Computed values

crystalline MoW on amorphous HfO2; r²SCAN (remark: a learned potential made the glass; this method failed its lab check); EWF: 3.986 eV
crystalline niobium carbide on top of a-HfO₂, with 7 interfacial O atoms per nm²; r²SCAN (remark: a learned potential made the glass; this method failed its lab check); EWF: 4.192 eV
crystalline Mo3VN4 on amorphous ZrO2 with 4.5 O/nm² between them; r²SCAN (remark: a learned potential made the glass; this method failed its lab check); EWF: 4.964 eV
largely disordered Ca₃Nb on top of a-HfO₂, with 7 interfacial O atoms per nm²; r²SCAN (remark: a learned potential made the glass; this method failed its lab check); EWF: 3.287 eV
crystalline Nb3Ta on amorphous HfSiO4 with 7 O/nm² between them; r²SCAN (remark: a learned potential made the glass; this method failed its lab check); EWF: 4.364 eV
crystalline HfTaC₂ on top of a-HfO₂; r²SCAN (remark: a learned potential made the glass; this method failed its lab check); EWF: 3.689 eV
Co3V on amorphous Al2O3; r²SCAN (remark: a learned potential made the glass; this method failed a lab check: effective work function on HfO₂); EWF: 4.272 eV
CuW on top of a-Al₂O₃; r²SCAN (remark: a learned potential made the glass; this method failed a lab check: effective work function on HfO₂); EWF: 4.012 eV